Calculated properties

triclinic NaSi19C18H15 (P1) / r²SCAN / elastic shear modulus: 35 GPa / modulus of elasticity in tension: 85 GPa
Cu2SiSe3 (P21/c) / GGA-PBEsol / volume: 20.1 Å^3/atom
Sc3Pd5Ag (P63/mcm) / r²SCAN / ΔH_f: -0.79 eV/atom
monoclinic YTlGeS4 (P21/m) / r2SCAN+rVV10 / hole effective mass along [010]: 0.51 m₀ / hole effective mass perpendicular to the ab plane: 3.1 m₀ / m_h* along a: 3.6 m₀